compound  space group  system  theory  remark  result
NbAsO3  No. 4  -  r2SCAN+rVV10  -  density 4.98 g/cm³; energy above competing phases 39 meV/atom; cohesive energy 5.91 eV/atom; states at Fermi level 0.01 per eV per atom
WBO3  No. 167  temperature: 300, grain: 20  Boltzmann equation in r2SCAN+U  without scattering by spins  mean lattice thermal conductivity at 300 K by the Boltzmann equation in r2SCAN+U 35.24 W/(m K); lattice thermal conductivity in its worst direction at 300 K by the Boltzmann equation in r2SCAN+U 33.54 W/(m K); ratio of the best direction's lattice thermal conductivity to the worst's at 300 K by the Boltzmann equation in r2SCAN+U 1.08; mean lattice thermal conductivity in r2SCAN+U at 300 K in grains of 20 nm 8.1 W/(m K)
C14H24O2  No. 4  -  r2SCAN+rVV10  -  energy above hull 81 meV/atom; cohesive energy 4.48 eV/atom; density 1.27 g/cm³
SrNi2Zn2  No. 70  -  DFT (r2SCAN)  -  resistivity times mean free path along worst axis 29.5 ×10⁻¹⁶ Ω m²